Computed values

We ran r2SCAN+rVV10 on BaAg5(11-21) (P6/mmm) covered by Ti2O3(01-12) (R-3c) and found that its separation work is 1.18 J/m^2, its minimum interfacial distance is 2.57 angstrom and its contact potential difference Φ(film) − Φ(substrate) is -0.399 eV.
We ran PET-OMAD-S (machine-learned potential) on ZrNb2Si2 [P4/mbm] and found that its formation energy per atom is -0.8 eV per atom.
We ran PBEsol on RbVOBr4 [C2] and found that its cell parameter a is 12.27 angstrom, its lattice parameter c is 7.280 angstrom, its mass density is 3.946 g/cm^3, its nearest-neighbor distance averaged over all atoms is 2.328 angstrom, its β (conventional cell) is 108.7 deg and its mean shortest distance from Br to any other atom is 2.425 angstrom.
We ran r2SCAN+U on Li3Ni(AsO4)(CO3) [No. 11] and found that its formation energy relative to the convex hull is 61 meV atom⁻¹ and its mass density is 3.42 g/cm^3.